Calculations on BiCu3S4 (space group I-42m) with r2SCAN yield an average on-site force constant of Bi of 138 N/m, an average on-site force constant of Cu of 75 N/m and an average on-site force constant of S of 115 N/m.
Calculations on CdZn4Te4Se (space group Imm2) with r²SCAN+rVV10 yield an average on-site force constant of Cd of 85 N/m, an average on-site force constant of Zn of 89 N/m, an average on-site force constant of Te of 124 N/m and an average on-site force constant of Se of 126 N/m.
With r2SCAN, we obtain for LiUN₂ (space group I4₁/amd) an average on-site force constant of Li of 47 N/m, an average on-site force constant of U of 384 N/m and an average on-site force constant of N of 146 N/m.
With r2SCAN, we obtain for Y₃CuGeSe₇ (space group P6₃) an average on-site force constant of Y of 94 N/m, an average on-site force constant of Cu of 94 N/m, an average on-site force constant of Ge of 222 N/m and an average on-site force constant of Se of 115 N/m.
Calculations on Y₂Cu₂O₅ (space group Pna2₁) with r2SCAN yield an average on-site force constant of Y of 220 N/m, an average on-site force constant of Cu of 207 N/m and an average on-site force constant of O of 173 N/m.
Calculations on Cs₃LaY₂S₆ (space group C2/m) with r²SCAN+rVV10 yield an average on-site force constant of Cs of 35 N/m, an average on-site force constant of La of 132 N/m, an average on-site force constant of Y of 126 N/m and an average on-site force constant of S of 86 N/m.
Calculations on Mg₃CoO₄ (space group Cmmm) with r²SCAN+U yield an average on-site force constant of Mg of 184 N/m, an average on-site force constant of Co of 191 N/m and an average on-site force constant of O of 189 N/m.
Calculations on K₂Pd₃Se₄ (space group Fddd) with r²SCAN+rVV10 yield an average on-site force constant of K of 20 N/m, an average on-site force constant of Pd of 166 N/m and an average on-site force constant of Se of 123 N/m.
Calculations on Rb₃Sc₃ThTe₈ (space group R3̄m) with r²SCAN+rVV10 yield an average on-site force constant of Rb of 29 N/m, an average on-site force constant of Sc of 88 N/m, an average on-site force constant of Th of 143 N/m and an average on-site force constant of Te of 79 N/m.
With r²SCAN+rVV10, we obtain for Sr₂ScGaSe₅ (space group Cmc2₁) an average on-site force constant of Sr of 70 N/m, an average on-site force constant of Sc of 114 N/m, an average on-site force constant of Ga of 153 N/m and an average on-site force constant of Se of 101 N/m.
With r²SCAN+rVV10, we obtain for Hf₃Te₂ (space group I4/mmm) an average on-site force constant of Hf of 162 N/m and an average on-site force constant of Te of 125 N/m.
Calculations on SrMgO₂ (space group Pnma) with r2SCAN yield an average on-site force constant of Sr of 134 N/m, an average on-site force constant of Mg of 214 N/m and an average on-site force constant of O of 152 N/m.
Calculations on FrNiCoF₆ (space group Imma) with r²SCAN+U yield an average on-site force constant of Fr of 25 N/m, an average on-site force constant of Ni of 241 N/m, an average on-site force constant of Co of 353 N/m and an average on-site force constant of F of 113 N/m.
With r2SCAN, we obtain for HoAsS (space group Pnma) an average on-site force constant of Ho of 129 N/m, an average on-site force constant of As of 111 N/m and an average on-site force constant of S of 124 N/m.
Calculations on rhombohedral Fe₂(SO₄)₃ with r²SCAN+U yield an average on-site force constant of Fe of 247 N/m, an average on-site force constant of S of 1209 N/m and an average on-site force constant of O of 372 N/m.
With r2SCAN, we obtain for Fe2Co3Ge (space group P-3m1) an average on-site force constant of Fe of 184 N/m, an average on-site force constant of Co of 176 N/m and an average on-site force constant of Ge of 166 N/m.
Calculations on Pt₅ZnAs (space group P4/mmm) with r2SCAN yield an average on-site force constant of Pt of 165 N/m, an average on-site force constant of Zn of 72 N/m and an average on-site force constant of As of 165 N/m.
Calculations on BaVAs₂O₈ (space group P2₁/c) with r²SCAN+U yield an average on-site force constant of Ba of 72 N/m, an average on-site force constant of V of 571 N/m, an average on-site force constant of As of 757 N/m and an average on-site force constant of O of 273 N/m.
With r²SCAN+rVV10, we obtain for CoV₂S₆ (space group C2/m) an average on-site force constant of Co of 203 N/m, an average on-site force constant of V of 253 N/m and an average on-site force constant of S of 154 N/m.
With r²SCAN+rVV10, we obtain for CuInSiSe₄ (space group I4̄) an average on-site force constant of Cu of 65 N/m, an average on-site force constant of In of 139 N/m, an average on-site force constant of Si of 237 N/m and an average on-site force constant of Se of 140 N/m.
Calculations on InCrO4 (space group Cmcm) with r²SCAN+U yield an average on-site force constant of In of 237 N/m, an average on-site force constant of Cr of 703 N/m and an average on-site force constant of O of 239 N/m.
With r2SCAN, we obtain for Fe₆GaSi (space group P4/mmm) an average on-site force constant of Fe of 169 N/m, an average on-site force constant of Ga of 165 N/m and an average on-site force constant of Si of 146 N/m.
With r²SCAN+U+rVV10, we obtain for PaTiI6 (space group P-31m) an average on-site force constant of Pa of 169 N/m, an average on-site force constant of Ti of 87 N/m and an average on-site force constant of I of 59 N/m.
Calculations on Ni₂P₂Se₃S₃ (space group P1) with r²SCAN+rVV10 yield an average on-site force constant of Ni of 90 N/m, an average on-site force constant of P of 334 N/m, an average on-site force constant of Se of 136 N/m and an average on-site force constant of S of 150 N/m.